Computed values

* ZrNCl (space group #129): r²SCAN formation energy per atom -1.9 eV atom⁻¹
* K₃B₂V₃O₁₂ (space group #189): PBE+U formation energy per atom -2.4 eV atom⁻¹